Formula; Space group; Case; Functional; Remark; Result
SnAs2O5; P2/c; -; r2SCAN+rVV10; -; ΔEf -1.43 eV atom⁻¹
tetragonal Rb4SiS4; P4_2/nmc, No. 137; -; r2SCAN+rVV10; -; energy separation ΔE to the next valence band 0.00 eV
orthorhombic Li3PO4(100) slab; Pnma, No. 62; terminated by Li2O2 over PO, from the bulk band edges; DFT-HSE06; -; surface ionization potential 7.40 eV
rhombohedral CaGa2As2; R-3m, No. 166; -; r2SCAN with spin–orbit coupling; The undoped crystal's own electrons and holes change the coefficient by 10 μV/K or more up to 10¹⁹ per cm³ at 600 K and up to 10¹⁹ at 900 K, and the second set's often at heavier doping and lower temperature too. Those values hang on the gap, and on giving electrons and holes the same relaxation time. r2SCAN usually makes a gap too narrow. HSE06 gives these bands a gap of 0.38 eV; "undoped conductivity σ along lattice vector a divided by scattering time τ at 300 K 0.026 ×10¹⁸ per Ω m s; undoped conductivity σ along lattice vector a divided by scattering time τ at 600 K 0.39 ×10¹⁸ per Ω m s; undoped conductivity σ along lattice vector a divided by scattering time τ at 900 K 1.4 ×10¹⁸ per Ω m s; intrinsic electrical conductivity in the c direction divided by the relaxation time at 600 K 1.2 ×10¹⁸ per Ω m s; intrinsic electrical conductivity in the c direction divided by the relaxation time at 900 K 3.5 ×10¹⁸ per Ω m s"
monoclinic SbFeO3; Pm, No. 6; -; DFT-PBEsol; not the ground state; minimum optical phonon frequency ω_min at the Γ point (imaginary modes negative) -72.51 cm-1
orthorhombic Ga2Al2N3Sb; Cmm2, No. 35; -; DFT-PBEsol; -; elastic Debye temperature θD 388.7 K
orthorhombic CaPdZn; Pnma, No. 62; -; DFT-r2SCAN; -; "rigidity modulus 25.1 GPa; elastic modulus 67.5 GPa; Poisson's ratio ν 0.34; density 5.88 g/cm³; K 70.9 GPa; universal anisotropy index A^U 0.65"
monoclinic BaCoTeO6; C2, No. 5; -; r2SCAN+U; -; "rigidity modulus 45.7 GPa; elastic modulus 120 GPa; Poisson's ratio ν 0.31; density 5.38 g/cm³; K 99.4 GPa; universal anisotropy index A^U 1.2"
triclinic RbCoO2; P-1, No. 2; -; r2SCAN+U; -; "largest local moment 2.72 μB; saturation magnetisation μ_0M_s 0.23 T; magnetic energy difference ΔE = E_other − EFM (lowest-energy other order) -226 meV per magnetic atom"
tetragonal Ca2MgPt4Si3; P-4m2, No. 115; -; DFT-r2SCAN; -; "average Bader charge of Ca 1.44 e; average Bader charge of Mg 1.58 e; average Bader charge of Pt -1.68 e; average Bader charge of Si 0.75 e"
ZrPdAl2; Pnma; -; DFT-r2SCAN; -; DOS at the Fermi level 0.16 per eV per atom
rhombohedral BaSiH6; R-3m, No. 166; -; DFT-r2SCAN; -; "nearest-neighbour Si–H distance 1.59 Å; nearest-neighbour Ba–H distance 2.66 Å"
Ba3Pd(PF6)8; Amm2; -; HSE06+D3; -; ΔEf -2.88 eV atom⁻¹
triclinic Cu5Au2Ga2; P-1, No. 2; -; DFT-r2SCAN; -; "Ga 4p orbital occupancy per atom 2.7; occupied Ga 4p band centre relative to EF -4.11 eV"
rhombohedral Mg4Pd3Au; R-3m, No. 166; -; PET-OMAD-S (machine-learned potential); without LO-TO splitting; ω_max(Γ) 287 cm-1
monoclinic HgIn2Te3Se; Cm, No. 8; -; DFT-r2SCAN; -; V/N 34.6 Å3/atom
rhombohedral BaGeF6; R-3m, No. 166; -; DFT-r2SCAN; -; directionally averaged high-frequency permittivity 2.25
CaB3C; P4/mbm; -; DFT-r2SCAN; -; "rigidity modulus 148 GPa; elastic modulus 352 GPa"
Co3Ni2Al5; -; (101) thin film, slab thickness ca. 11 Å, Miller indices {510} in the underlying cubic lattice, In substitution at the outermost Al positions; DFT-PBEsol; -; workfunction 4.30 eV
a-Mg0.6Y0.4O1.2/GaN interface; -; -; DFT-r2SCAN; a learned potential made the glass; "dielectric film density 3.97 g/cm³; insulator's high-frequency relative permittivity ε∞ 3.34"
Si(111) covered by MnSi, with segregated Mg; -; -; r2SCAN with HSE06 band edges; this method failed its lab check; "Schottky barrier height for electrons 0.32 eV; Schottky barrier height for holes 0.80 eV"
monoclinic Y2SiS5; P2_1/c, No. 14; -; DFT-r2SCAN; -; elastic constant C46 1.2 GPa
orthorhombic VW2Si6; Immm, No. 71; under 4 GPa; DFT-PBEsol; -; mean density of states in a window of roughly ±0.2 eV centred on EF 0.297 states/eV per atom
Ge(100) covered by V3Ge; -; -; r2SCAN with HSE06 band edges; -; "Schottky barrier height for electrons 0.58 eV; Schottky barrier height for holes 0.07 eV"
monoclinic CuPdCl6; C2/m, No. 12; -; r2SCAN+U+rVV10; -; max. atomic-sphere spin moment ms 0.57 μB
monoclinic Y2MnFeO6; P2_1/c, No. 14; -; DFT-r2SCAN; -; "density 5.69 g/cm³; decomposition energy ΔEd (compound minus competing phases) 6 meV/atom; E_coh 6.23 eV atom⁻¹"
tetragonal Ag2GaAlSe4; I-4, No. 82; -; an optimally tuned hybrid (PBE-based); -; "tuned short-range Hartree–Fock exchange fraction 33.6 %; ⟨r²⟩ − ⟨r⟩² of the Wannier function used for tuning 2.43 Å²"
orthorhombic BaRh5As2; Immm, No. 71; -; DFT-r2SCAN; -; "real part of the dielectric function at 633 nm -3.7; imaginary dielectric function ε2(633 nm) 23"
triclinic Ba2ZnSc(BO3)3; P-1, No. 2; electrons in the conduction band; HSE06 with spin–orbit coupling; -; "maximum S²σ/τ at 300 K 3.2 ×10¹⁰ W/(m K² s); maximum S²σ/τ at 600 K 8.7 ×10¹⁰ W/(m K² s); maximum S²σ/τ at 900 K 13 ×10¹⁰ W/(m K² s)"
M'-LuTaO4; -; V_Ta, growth conditions giving the lowest defect formation energy; r2SCAN with HSE06 band edges; further charges may be stable; formation energy ΔEf with the Fermi level at the center of the bandgap 4.49 eV
tetragonal MgCd4S3Te2(100) slab; I-4m2, No. 119; 4.3 Å thick; HSE12s; -; theoretical minimum direct energy gap 2.407 eV
tetragonal ZnSeO4; I4_1/a, No. 88; -; HSE06+BSE; -; "electron–hole binding energy of the lowest direct excitonic state 0.547 eV; photon energy of the first optically allowed exciton resonance 3.894 eV; photon energy at which the absorption coefficient reaches 10 μm⁻¹ 3.805 eV; reflectivity at 589 nm 10.66 %; index of refraction at 589 nm 1.970"